{"compound": "Cu5Au6As (copper gold arsenide)", "space_group": "Immm", "method": "r2SCAN", "E_hull [meV/atom]": 79, "cohesive energy per atom [eV atom⁻¹]": 3.55, "density of states at the Fermi level [per eV per atom]": 0.28, "band value of the electronic specific heat coefficient [mJ/(mol K²)]": 7.9, "density ρ [g/cm³]": 14.35, "formation energy with SOC [eV atom⁻¹]": 0.019}
{"compound": "Au7ZnAl2 intermetallic", "space_group": "I4/mmm", "method": "r2SCAN", "E_hull [meV/atom]": 21, "cohesive energy per atom [eV atom⁻¹]": 3.49, "density of states at the Fermi level [per eV per atom]": 0.30, "band value of the electronic specific heat coefficient [mJ/(mol K²)]": 7.0, "density ρ [g/cm³]": 14.05, "formation energy with SOC [eV atom⁻¹]": -0.241}
{"compound": "DyGa3 intermetallic", "space_group": "Pm-3m", "method": "r2SCAN", "E_hull [meV/atom]": 33, "density of states at the Fermi level [per eV per atom]": 0.42, "band value of the electronic specific heat coefficient [mJ/(mol K²)]": 3.96, "density ρ [g/cm³]": 8.15}
{"compound": "Zr2Ir6B (zirconium iridium boride)", "space_group": "P4/mmm", "method": "r2SCAN", "E_hull [meV/atom]": 93, "cohesive energy per atom [eV atom⁻¹]": 7.50, "density of states at the Fermi level [per eV per atom]": 0.37, "band value of the electronic specific heat coefficient [mJ/(mol K²)]": 7.92, "density ρ [g/cm³]": 16.85, "formation energy with SOC [eV atom⁻¹]": -0.767}
{"compound": "La3Pt2Ge4 (lanthanum platinum germanide)", "space_group": "C2/m", "method": "r2SCAN", "E_hull [meV/atom]": 0.0, "cohesive energy per atom [eV atom⁻¹]": 5.41, "density of states at the Fermi level [per eV per atom]": 0.45, "band value of the electronic specific heat coefficient [mJ/(mol K²)]": 9.45, "density ρ [g/cm³]": 8.69, "formation energy with SOC [eV atom⁻¹]": -1.105}
{"compound": "KCuSnTe3 (potassium copper tin telluride)", "space_group": "P21/m", "method": "r2SCAN+rVV10", "E_hull [meV/atom]": 36, "cohesive energy per atom [eV atom⁻¹]": 3.14, "density of states at the Fermi level [per eV per atom]": 0.10, "band value of the electronic specific heat coefficient [mJ/(mol K²)]": 1.44, "density ρ [g/cm³]": 5.28, "formation energy with SOC [eV atom⁻¹]": -0.463}
{"compound": "BaMg9Pt2", "space_group": "I41/amd", "method": "r2SCAN", "E_hull [meV/atom]": 23, "cohesive energy per atom [eV atom⁻¹]": 2.82, "density of states at the Fermi level [per eV per atom]": 0.60, "band value of the electronic specific heat coefficient [mJ/(mol K²)]": 17.0, "density ρ [g/cm³]": 4.62, "formation energy with SOC [eV atom⁻¹]": -0.410}
{"compound": "Y2IrZnC", "space_group": "P4/mmm", "method": "r2SCAN", "E_hull [meV/atom]": 63, "cohesive energy per atom [eV atom⁻¹]": 5.48, "density of states at the Fermi level [per eV per atom]": 0.55, "band value of the electronic specific heat coefficient [mJ/(mol K²)]": 6.45, "density ρ [g/cm³]": 7.77, "formation energy with SOC [eV atom⁻¹]": -0.592}